Simulation summary

Formula  Functional  CBO (InP relative to In0.1875Al0.8125P0.4375Sb0.5625) [eV]  VBO (In0.1875Al0.8125P0.4375Sb0.5625 relative to InP) [eV]  Calculated energy gap of In0.1875Al0.8125P0.4375Sb0.5625 [eV]  Calculated energy gap of InP [eV]
In0.1875Al0.8125P0.4375Sb0.5625/InP heterojunction, (001) orientation, at the in-plane lattice constant of InP  HSE06+SOC  -0.529  0.511  1.40  1.38